Simulation summary

formula & symmetry & functional & remark & result \\
\hline
LaZnGa & Ima2 & r2SCAN & - & unit cell volume (Z = 4) 270.4 Å³ \\
CdZn2STe2 & Imm2 & Stillinger-Weber (force field) & - & unit-cell volume (Z = 2) 324.6 Å³ \\
KBaHgSb & P4/nmm & r2SCAN & - & unit cell volume (Z = 2) 294.5 Å³ \\
HoGaBr6 & P-1 & r²SCAN+rVV10 & - & unit cell volume 513.1 Å³; number of formula units Z 2 \\
Cu5O4F & P1 & r²SCAN+rVV10 & - & volume of the unit cell 216.2 Å³; number of atoms in the cell 20; volume per atom 10.81 Å³ \\
HfSi3C4 & P-4m2 & PBEsol & - & conventional cell volume (8 atoms) 92.83 Å³ \\
CdIn2SnO6 & P-6m2 & r2SCAN & - & unit cell volume (Z = 1) 137.5 Å³; volume per atom 13.75 Å³ \\
Th2FeSnN2As2 & P-4m2 & rSCAN & - & unit-cell volume (Z = 1) 156.8 Å³; volume per atom 19.60 Å³ \\
KNa2VO4 & Pmn2_1 & PBE & - & unit cell volume (16 atoms) 265.6 Å³ \\
BaSc2B2O7 & Cmcm & HSE06 & - & unit cell volume 655.2 Å³; number of formula units Z 4; volume per atom 13.65 Å³ \\
lithium zinc phosphide (LiZnP) & F-43m & r²SCAN+D3(BJ) & - & unit cell volume 181.4 Å³; number of formula units Z 4 \\
Ac2ZnO4 & I4/mmm & HSE06 & - & volume of the conventional unit cell (Z = 2) 206.9 Å³ \\
wurtzite zinc sulfide & P6_3mc & PBE & - & cell volume 80.81 Å³; number of atoms in the cell 4; volume per atom 20.20 Å³ \\
ScGe2SbTe5 & P3m1 & rev-vdW-DF2 & - & cell volume 262.5 Å³; number of formula units Z 1 \\
3R-MoSSe & - & PBE+D3(BJ) & - & cell volume V (hexagonal axes, Z = 3) 164.7 Å³ \\
Ru2ZnSi & Fm-3m & r2SCAN & - & cell volume (16 atoms) 203.5 Å³ \\
alpha-platinum dioxide & P-3m1 & PET-OMat-S+D3(BJ) (machine-learned potential) & - & volume of the unit cell 35.90 Å³; number of atoms in the cell 3 \\
cadmium phosphide (Cd3P2) & Ia-3 & PBEsol & - & unit-cell volume 1845 Å³; number of atoms in the cell 80; volume per atom 23.06 Å³ \\
CaMn2N2 & Immm & r2SCAN & - & unit-cell volume (Z = 2) 132.5 Å³ \\
InAu7O4 & C2/m & MACE-MPA-0 (machine-learned potential) & doubtful: it relaxed to a cell whose proportions differ from the given one's by over 8% & unit cell volume 454.0 Å³; number of atoms in the cell 24 \\
zirconium dialuminide (ZrAl2) & Fd-3m & r2SCAN & - & conventional cell volume (Z = 8) 422.2 Å³ \\
Sc3CuGa2AlGe2 & Amm2 & PBEsol & - & conventional cell volume (Z = 2) 302.2 Å³ \\
molybdenum diiodide (MoI2) & Cmce & r²SCAN+D4 & - & unit cell volume 2579 Å³; number of formula units Z 24 \\
Sr3P6O6N8 & P-3 & r2SCAN & - & volume of the conventional unit cell (Z = 1) 279.2 Å³ \\
TaCuAl2 & I-4m2 & EAM (force field) & doubtful: it relaxed to a cell whose proportions differ from the given one's by over 8% & unit-cell volume (8 atoms) 122.8 Å³ \\
K2OsO2BrCl3 & Fmm2 & r²SCAN+D3(BJ)-ATM & - & unit-cell volume (36 atoms) 858.0 Å³; volume per atom 23.83 Å³ \\
ZrTa3Ga2 & Fmm2 & r²SCAN+SOC & - & cell volume 419.2 Å³; number of atoms in the cell 24 \\
KNbSe3 & P2_1 & r2SCAN & - & cell volume V 283.5 Å³; number of formula units Z 2; volume per atom 28.35 Å³ \\
Hf4ReMnIr2 & R-3m & r2SCAN & - & cell volume (hexagonal axes) 405.4 Å³; number of formula units Z 3 \\
SrGa2P2 & P6_3/mmc & r2SCAN & - & unit cell volume (10 atoms) 223.6 Å³ \\
Mn6Fe3CoNi2 & Cm & MEAM (force field) & - & unit-cell volume 284.6 Å³; number of atoms in the cell 24 \\
CoTiN2 & I-42d & r2SCAN & - & cell volume 182.9 Å³; number of atoms in the cell 16 \\